Simulation summary

Compound; Symmetry; Case; Method; Remark; Result
Ti4NbCo5; P4/mmm; at 8 GPa; GGA-PBEsol; -; spin polarisation near the Fermi level 10.37 %
LaMnRuC2; I-4m2; point defect V_Mn^0, 25-atom simulation cell; r²SCAN; -; "spin polarisation near the Fermi level -5.73 %; net spin moment of the cell 5.175 μB; largest spin moment on one atom 1.894 μB"
(1 0 0) CrRu3 surface; Imm2; t_film = 6.7 Å; r²SCAN; doubtful; "spin polarisation near the Fermi level 31.18 %; largest spin moment on one atom 3.544 μB"
Ni2Cu4Al; R3m; -; OFR2; doubtful; spin polarisation near the Fermi level -26.73 %